DFT results

intermetallic TiV2W (space group P4/mmm) / r2SCAN meta-GGA / hyperbolic window width: 0.00 eV / average interband dielectric loss factor ε″ over the 800–2500 nm band: 37
La6N5F (space group C2/m) / r2SCAN meta-GGA / hyperbolic window width: 0.00 eV / average interband dielectric loss factor ε″ over the 800–2500 nm band: 2.0
intermetallic La2Ag2Au3 (space group Cmcm) / r2SCAN meta-GGA / hyperbolic window width: 0.00 eV / average interband dielectric loss factor ε″ over the 800–2500 nm band: 42
intermetallic Sc5NiAu4 (space group P4/mmm) / r2SCAN meta-GGA / hyperbolic window width: 0.00 eV / average interband dielectric loss factor ε″ over the 800–2500 nm band: 15
intermetallic Rh2Ga (space group P63/mmc) / r2SCAN meta-GGA / hyperbolic window width: 0.00 eV / average interband dielectric loss factor ε″ over the 800–2500 nm band: 40
AgGa3Sn (space group P21/m) / r2SCAN meta-GGA / hyperbolic window width: 0.00 eV / average interband dielectric loss factor ε″ over the 800–2500 nm band: 70
intermetallic NbMo (space group P4/nmm) / r2SCAN meta-GGA / hyperbolic window width: 0.00 eV / average interband dielectric loss factor ε″ over the 800–2500 nm band: 34
Hf2TiNi2 (space group Immm) / r2SCAN meta-GGA / hyperbolic window width: 0.00 eV / average interband dielectric loss factor ε″ over the 800–2500 nm band: 45
intermetallic La2Cu2Ag3 (space group C2/m) / r2SCAN meta-GGA / hyperbolic window width: 0.00 eV / average interband dielectric loss factor ε″ over the 800–2500 nm band: 36
intermetallic La2YNi4Ga2 (space group C2/m) / r2SCAN meta-GGA / hyperbolic window width: 0.00 eV / average interband dielectric loss factor ε″ over the 800–2500 nm band: 42
intermetallic Sc2Ni3Al (space group P63/mmc) / r2SCAN meta-GGA / hyperbolic window width: 0.00 eV / average interband dielectric loss factor ε″ over the 800–2500 nm band: 38
intermetallic Sr2Ag3Ga2 (space group Cmcm) / r2SCAN meta-GGA / hyperbolic window width: 0.00 eV / average interband dielectric loss factor ε″ over the 800–2500 nm band: 38